Calculated properties

Task: estimate the HSE06 result for NaSr3IrO6 in R-3c, #167.
Answer: computed band gap 1.4 eV